Simulation summary

According to BEEF-vdW, CaAgCuSi2 (space group F222, no. 22) has a unit cell volume (Z = 4) of 364.5 Å³ and a volume per atom of 18.22 Å³.
At the PBE level, Pd2InSb (space group Pmma, no. 51) shows a unit cell volume of 166.7 Å³, a number of atoms in the cell of 8 and a volume per atom of 20.83 Å³.
According to PBEsol, Al4Se3STe2 (space group C2, no. 5) (remark: doubtful: this method may have relaxed the cell to another structure than the given one) has a unit cell volume (20 atoms) of 465.3 Å³.
According to r2SCAN, Sc2RuAg3 (space group P4/mmm, no. 123) has a unit cell volume (Z = 1) of 106.7 Å³.
At the r2SCAN level, Rb2Mo4O13 (space group C2/m, no. 12) shows a unit cell volume (38 atoms) of 572.3 Å³.
According to r2SCAN+U, Ba3Np2O7 (space group I4/mmm, no. 139) has a unit cell volume (Z = 2) of 440.9 Å³ and a volume per atom of 18.37 Å³.
At the optB88-vdW level, SrCrO2 (space group P4/mmm) (remark: not the ground state) shows a unit cell volume of 54.63 Å³ and a number of atoms in the cell of 4.
At the SevenNet-0 (machine-learned potential) level, CGe4Si7 (space group Cm, no. 8) shows a unit cell volume (24 atoms) of 466.0 Å³.
At the r2SCAN+rVV10 level, Ba5CaC12O12N12 (space group R32, no. 155) shows a unit cell volume (hexagonal axes) of 1632 Å³ and a number of formula units Z of 3.
At the r2SCAN+rVV10 level, Li3PoO3(OH) (space group P2_1/m, no. 11) shows a unit cell volume (18 atoms) of 199.8 Å³.
At the PW91 level, NbMn2Al (space group Fm-3m, no. 225) shows a unit cell volume of 215.7 Å³ and a number of formula units Z of 4.
At the r2SCAN+U level, YBi3Mn4O14 (space group R32, no. 155) shows a unit cell volume (hexagonal axes, 66 atoms) of 775.5 Å³.
At the PET-MAD-S 1.6 (machine-learned potential) level, PbNb2O6 (lead niobate) (space group P-31m, no. 162) shows a unit cell volume of 131.0 Å³ and a number of formula units Z of 1.
According to PBEsol, Ta2O5 (space group I4/mmm) has a unit cell volume of 264.4 Å³ and a number of formula units Z of 2.
At the r2SCAN+U level, MgMnAu2O6 (space group C2/c) shows a unit cell volume (Z = 4) of 469.2 Å³ and a volume per atom of 11.73 Å³.
According to r2SCAN+rVV10, BiInSe3 (space group R-3m, no. 166) has a unit cell volume (hexagonal axes, 30 atoms) of 815.1 Å³ and a volume per atom of 27.17 Å³.
At the r2SCAN level, Ag2GeS3 (space group P21/c) shows a unit cell volume (24 atoms) of 545.2 Å³.
According to rVV10, Hg2SSe (space group P4/mmm, no. 123) has a unit cell volume of 95.33 Å³ and a number of formula units Z of 1.
At the r2SCAN level, TiNbSi (space group Pnma, no. 62) shows a unit cell volume of 189.8 Å³, a number of atoms in the cell of 12 and a volume per atom of 15.82 Å³.
At the PBEsol level, bcc platinum shows a unit cell volume (2 atoms) of 30.30 Å³.
At the r2SCAN+U level, Na3Mn2O5 (space group P-1, no. 2) shows a unit cell volume (20 atoms) of 208.0 Å³.
At the PBEsol level, Ta3Y2S6 (space group R32, no. 155) shows a unit cell volume (hexagonal axes) of 603.9 Å³ and a number of atoms in the cell of 33.
At the r2SCAN+rVV10 level, MgSn2Te3 (space group P-3m1, no. 164) shows a unit cell volume of 180.2 Å³ and a number of formula units Z of 1.
According to r2SCAN+rVV10, Hg4O3Br (space group P-1, no. 2) has a unit cell volume (16 atoms) of 318.2 Å³.
At the vdW-DF2 level, SrLaZn3In (space group P3m1, no. 156) shows a unit cell volume of 169.8 Å³, a number of atoms in the cell of 6 and a volume per atom of 28.30 Å³.
At the r2SCAN level, Mg3Zn3Se5Te (space group P3m1) shows a unit cell volume of 306.0 Å³ and a number of formula units Z of 1.
According to PBE, LiIrB (space group Fddd, no. 70) has a unit cell volume of 591.4 Å³, a number of atoms in the cell of 48 and a volume per atom of 12.32 Å³.
At the PBEsol level, Gd2O2Se (gadolinium oxyselenide) (space group P-3m1, no. 164) shows a unit cell volume of 87.70 Å³ and a number of atoms in the cell of 5.
At the r2SCAN+D3(BJ) level, TlGaSSe (space group P6_3mc, no. 186) shows a unit cell volume of 205.3 Å³, a number of formula units Z of 2 and a volume per atom of 25.66 Å³.
At the r2SCAN level, Li5Cd4In2VS12 (space group P-4, no. 81) shows a unit cell volume (24 atoms) of 550.8 Å³.
At the PET-OMat-S (machine-learned potential) level, Mo4CoPtNi2 (space group P4/mmm, no. 123) shows a unit cell volume of 109.3 Å³ and a number of formula units Z of 1.
According to optB88-vdW, 1T-platinum(IV) selenide (remark: doubtful: it relaxed to a cell whose proportions differ from the given one's by over 8%) has a unit cell volume of 66.26 Å³ and a number of atoms in the cell of 3.